cubic spinel Al2ZnS4, antisite S on the Al sublattice
functional: r²SCAN with HSE06 band edges
ZPL energy for hole capture by the 0 charge state: 1.91 eV
relaxation energy E_rel (hole capture, initial charge 0): 0.75 eV
mean phonon energy Eph for capture of a hole by the 0 charge state: 27 meV
lower-bound Huang-Rhys factor for capture of a hole by the defect with charge 0: 28.0
classical barrier ΔEb for non-radiative hole capture in the 0 charge state: 0.46 eV
free-to-bound emission peak (radiative hole capture, initial q = 0): 1.17 eV